Simulation summary

Q: What does r2SCAN give for CaCO3 (calcium carbonate) in Pnma?
A: The crystal density is 2.68 g cm⁻³ and the energy of cohesion is 6.06 eV atom⁻¹.
In experiments on it, the density is 2.9 g/cm³ (aragonite, specific gravity, rounded). In experiments on CaCO3 (R-3c), the cohesive energy is 5.916 eV per atom.

Q: What does r2SCAN give for Rb2Mn2Co2H13 in Imm2?
A: The crystal density is 3.92 g cm⁻³, the energy of cohesion is 2.58 eV atom⁻¹ and the density of states at the Fermi level is 0.10 per eV per atom.

Task: estimate the PBE result for TaMnB in P-62m.
Answer: crystal density 12.30 g cm⁻³, energy of cohesion 6.74 eV atom⁻¹ and density of states at the Fermi level 0.40 per eV per atom

Task: estimate the r2SCAN result for cubic perovskite rubidium magnesium fluoride in Pm-3m.
Answer: crystal density 4.16 g cm⁻³, energy relative to competing phases -15 meV atom⁻¹ and energy of cohesion 4.55 eV atom⁻¹

Q: What does PBE give for NpIr2Si2 in I4/mmm?
A: The crystal density is 13.49 g cm⁻³, the energy relative to competing phases is -134 meV atom⁻¹, the energy of cohesion is 6.55 eV atom⁻¹ and the density of states at the Fermi level is 0.88 per eV per atom.

Q: What does r2SCAN give for KNaPd in P63/mmc?
A: The crystal density is 3.42 g cm⁻³, the energy of cohesion is 1.91 eV atom⁻¹ and the density of states at the Fermi level is 0.024 per eV per atom.

Q: What does r2SCAN give for WBeSi in Cmcm?
A: The crystal density is 10.56 g cm⁻³, the energy relative to competing phases is 256 meV atom⁻¹, the energy of cohesion is 5.54 eV atom⁻¹ and the density of states at the Fermi level is 0.38 per eV per atom.

Task: estimate the r2SCAN result for KNaLaNbO5 in P4/nmm.
Answer: crystal density 4.47 g cm⁻³, energy relative to competing phases -23 meV atom⁻¹ and energy of cohesion 5.87 eV atom⁻¹

Q: What does r2SCAN give for Re7CoN2 in P-6m2?
A: The crystal density is 18.52 g cm⁻³, the energy relative to competing phases is 40 meV atom⁻¹, the energy of cohesion is 6.75 eV atom⁻¹ and the density of states at the Fermi level is 0.36 per eV per atom.

Q: What does r²SCAN+rVV10 give for Rb2SnO2 in P212121?
A: The crystal density is 4.53 g cm⁻³, the energy relative to competing phases is -13 meV atom⁻¹ and the energy of cohesion is 3.73 eV atom⁻¹.

Q: What does PBE give for Ta4VSi3 in I4/mcm (treated as non-magnetic)?
A: The crystal density is 11.56 g cm⁻³, the energy of cohesion is 7.09 eV atom⁻¹ and the density of states at the Fermi level is 0.43 per eV per atom.

Task: estimate the r²SCAN+D4 result for beta-germanium telluride.
Answer: crystal density 6.32 g cm⁻³
Experiment gives it a density of 6.14 g/cm³ (halite).

Task: estimate the optB86b-vdW result for LuTiO3Br in C2/m.
Answer: crystal density 6.41 g cm⁻³

Q: What does r2SCAN give for Mn2Fe2Ge in Cmcm?
A: The crystal density is 7.73 g cm⁻³, the energy of cohesion is 3.99 eV atom⁻¹ and the density of states at the Fermi level is 0.503 per eV per atom.

Task: estimate the r²SCAN+U result for Fe2V3O8 in Cm.
Answer: crystal density 4.69 g cm⁻³ and energy relative to competing phases 29 meV atom⁻¹

Q: What does r²SCAN+rVV10 give for ArK2Te in Fm-3m?
A: The crystal density is 2.90 g cm⁻³, the energy relative to competing phases is 11 meV atom⁻¹ and the energy of cohesion is 2.01 eV atom⁻¹.

Task: estimate the r2SCAN result for La3SiTe6 in P2/m.
Answer: crystal density 5.02 g cm⁻³, energy relative to competing phases 87 meV atom⁻¹ and energy of cohesion 4.38 eV atom⁻¹

Task: estimate the r²SCAN+U result for Li2AgFeF6 in R3.
Answer: crystal density 4.22 g cm⁻³ and energy relative to competing phases 32 meV atom⁻¹

Q: What does r²SCAN+D4 give for P4S14 in P-1?
A: The crystal density is 2.10 g cm⁻³ and the energy relative to competing phases is 53 meV atom⁻¹.

Q: What does r²SCAN+rVV10 give for KLiCdS2 in R3m?
A: The crystal density is 3.22 g cm⁻³, the energy relative to competing phases is 25 meV atom⁻¹ and the energy of cohesion is 3.22 eV atom⁻¹.

Q: What does r2SCAN give for AgCd in Fd-3m?
A: The crystal density is 9.73 g cm⁻³, the energy relative to competing phases is 37 meV atom⁻¹, the energy of cohesion is 2.00 eV atom⁻¹ and the density of states at the Fermi level is 0.25 per eV per atom.

Q: What does r2SCAN give for Sc3Ni3AlSi2 in P-62m?
A: The crystal density is 4.84 g cm⁻³, the energy relative to competing phases is 61 meV atom⁻¹, the energy of cohesion is 5.09 eV atom⁻¹ and the density of states at the Fermi level is 0.54 per eV per atom.

Q: What does r2SCAN give for LuTiTaB6 in P-6m2?
A: The crystal density is 9.17 g cm⁻³, the energy of cohesion is 6.93 eV atom⁻¹ and the density of states at the Fermi level is 0.10 per eV per atom.

Task: estimate the r2SCAN result for CoNi2ZnGe in R3m.
Answer: crystal density 8.96 g cm⁻³, energy relative to competing phases 86 meV atom⁻¹, energy of cohesion 4.00 eV atom⁻¹ and density of states at the Fermi level 0.57 per eV per atom